Simulation summary

When ordered Mg0.5Cd0.5Te (No. 31) is calculated with DFT-r2SCAN, the rms displacement along one axis (Mg, 0 K) is 6.4 pm, the rms displacement along one axis (Mg, 300 K) is 14.7 pm, the rms displacement along one axis (Cd, 0 K) is 4.9 pm, the rms displacement along one axis (Cd, 300 K) is 15.8 pm, the rms displacement along one axis (Te, 0 K) is 4.4 pm and the rms displacement along one axis (Te, 300 K) is 13.6 pm.
When HfPdBa2O6 (No. 225) is calculated with DFT-r2SCAN, the rms displacement along one axis (O, 0 K) is 5.7 pm, the rms displacement along one axis (O, 300 K) is 8.0 pm, the rms displacement along one axis (Pd, 0 K) is 2.7 pm, the rms displacement along one axis (Pd, 300 K) is 4.5 pm, the rms displacement along one axis (Ba, 0 K) is 3.4 pm and the rms displacement along one axis (Ba, 300 K) is 7.1 pm.
We ran DFT-r2SCAN on FeSi2 (Cmce) and found that its rms displacement along one axis (Si, 0 K) is 4.3 pm, its rms displacement along one axis (Si, 300 K) is 5.8 pm, its rms displacement along one axis (Fe, 0 K) is 3.4 pm and its rms displacement along one axis (Fe, 300 K) is 4.9 pm.
When ZnSiAsP (I212121) is calculated with DFT-r2SCAN, the rms displacement along one axis (As, 0 K) is 3.9 pm and the rms displacement along one axis (As, 300 K) is 7.9 pm.
We ran DFT-r2SCAN on Ga4SiO8 (No. 12) and found that its rms displacement along one axis (O, 0 K) is 5.2 pm, its rms displacement along one axis (O, 300 K) is 7.3 pm, its rms displacement along one axis (Si, 0 K) is 4.2 pm, its rms displacement along one axis (Si, 300 K) is 6.4 pm, its rms displacement along one axis (Ga, 0 K) is 3.5 pm and its rms displacement along one axis (Ga, 300 K) is 6.1 pm.
We ran DFT-r2SCAN on Nb6Mg3O11 (No. 164) (remark: By 300 K the gap moves by over half of itself, which is too much for a theory of second order) and found that its rms displacement along one axis (O, 0 K) is 5.2 pm, its rms displacement along one axis (O, 300 K) is 6.9 pm, its rms displacement along one axis (Mg, 0 K) is 4.8 pm, its rms displacement along one axis (Mg, 300 K) is 6.8 pm, its rms displacement along one axis (Nb, 0 K) is 3.0 pm and its rms displacement along one axis (Nb, 300 K) is 5.2 pm.